DFT results

Compound & Space group & System & Theory & Remark & ρ(300 K) [μΩ cm] & observed \\
\hline
KC8 & Fddd & - & r2SCAN meta-GGA & - & 11.0 & resistivity 515 μΩ cm (along c, 300 K, stage 1) \\
D019 titanium trialuminide & - & - & r2SCAN meta-GGA & - & 23.0 & TiAl3 (phase not stated): resistivity 16.5 μΩ cm (fused sample) \\
IrCoCu2Al4 & Cmm2 & - & r2SCAN meta-GGA & doubtful & 22.3 & - \\
Mg$_2$Ni$_2$Sn & Immm & - & r2SCAN meta-GGA & - & 11.2 & - \\
PrOs2Si2 & I4/mmm & - & r2SCAN meta-GGA & - & 16.0 & - \\
CoPd2Si6 & P-3m1 & - & r2SCAN meta-GGA & - & 19.8 & - \\
Ba$_4$PtGa$_3$ & Pmm2 & - & PBEsol+SOC & - & 200.0 & - \\
V$_2$B$_3$ & Cmcm & - & r2SCAN meta-GGA & - & 13.0 & - \\
ordered TiTa$_{0.5}$Nb$_{0.5}$C$_2$ & P2/m & - & r2SCAN meta-GGA & - & 17.8 & - \\
Y$_2$Au & Pnma & - & r2SCAN meta-GGA & - & 95.0 & - \\
Sc$_5$SiSe$_4$ & I4/m & - & r2SCAN meta-GGA & - & 28.0 & - \\
manganese distannide & I4/mcm & - & GGA-PBEsol & - & 57.0 & - \\
SrCu$_2$Cd & R-3m & - & r2SCAN meta-GGA & - & 11.0 & - \\
SrIrGe$_3$ & I4mm & - & r2SCAN meta-GGA & - & 28.0 & - \\
MnFe3Co4 & Im-3m & - & GGA-PBEsol & - & 4.1 & - \\
Zr$_6$C$_3$O$_2$ & C2/m & - & r2SCAN meta-GGA & - & 30.0 & - \\
ScAl3 & R-3m & - & r2SCAN meta-GGA & - & 14.4 & - \\
Sc$_3$Ni$_4$Si$_4$ & Immm & - & r2SCAN meta-GGA & - & 35.0 & - \\
ordered Ge$_{0.5}$Si$_{0.5}$TiSb & P-4m2 & - & GGA-PBEsol & - & 20.9 & - \\
T′-phase lanthanum cuprate & - & - & GGA-PBEsol & - & 27.2 & - \\
ZrNiCu$_4$ & F-43m & on the lattice of ZrAuCu4 & r2SCAN meta-GGA & - & 30.4 & - \\
Ti$_4$C$_3$ & C2/m & - & GGA-PBEsol & - & 24.8 & - \\
CuGeTe & Pmn2$_1$ & on the lattice of PdGeTe & GGA-PBEsol & - & 30.4 & - \\
fcc thorium & - & - & PBEsol+SOC & - & 11.0 & resistivity 13.1 μΩ cm (fcc, 298 K) \\
TaWMo2C4 & Pmm2 & - & r2SCAN meta-GGA & - & 19.8 & - \\
Mg$_2$Rh$_4$ZnSi & P4/mmm & - & GGA-PBEsol & - & 4.8 & - \\
Ta4NbVC3 & P3m1 & - & GGA-PBEsol & - & 26.1 & - \\
LaScSe2 & P4/mmm & on the lattice of YScSe2 & GGA-PBEsol & - & 33.2 & - \\
MnFe$_3$Al$_2$ & Cmmm & - & GGA-PBEsol & - & 28.0 & - \\
Y3MgN & Pm-3m & - & r2SCAN meta-GGA & - & 140.0 & - \\
CsCl-type YZn & - & - & r2SCAN meta-GGA & - & 39.0 & resistivity 30 μΩ cm (β' (ordered beta-brass type), single crystal, 298 K, approximate value) \\
WRh2Cu & I4/mmm & - & r2SCAN meta-GGA & - & 9.5 & - \\